| Crystal | Space group | Functional | Result |
|---|---|---|---|
| Ba3P2S8 | P-3m1 | PBEsol | volume of the conventional unit cell (13 atoms) 322.0 Å³ |
| Ni2Pd2Sn3 | Amm2 | r²SCAN | cell volume V 249.6 Å³; number of atoms in the cell 14 |
| LiGeBO4 | No. 173 | r²SCAN+rVV10 | unit cell volume 559.9 Å³; number of atoms in the cell 42 |
| GaInSbAs | P1 | SevenNet-l3i5 (machine-learned potential) | volume of the conventional unit cell (4 atoms) 118.9 Å³; volume per atom 29.72 Å³ |